formula, symmetry, functional, energy above hull (E_hull) [meV per atom], cohesive energy [eV per atom], total density of states (TDOS) at E_F [per eV per atom], unenhanced Sommerfeld coefficient γ [mJ/(mol K²)], mass per unit volume [g/cm3]
Sr3Pd8Ag, R3m, r2SCAN meta-GGA, 25, 3.94, 0.53, 15.1, 8.74